Calculated properties

TaNb12Au3 (Pmmm) | r2SCAN | absorption cross section per unit volume of a small sphere in water from 400 to 700 nm: 12 μm²/μm³ | absorption cross section per unit volume of a small sphere in water from 700 to 1350 nm: 3.0 μm²/μm³
Pd6AgSb (P4/mmm) | r2SCAN | absorption cross section per unit volume of a small sphere in water from 400 to 700 nm: 17 μm²/μm³ | absorption cross section per unit volume of a small sphere in water from 700 to 1350 nm: 4.3 μm²/μm³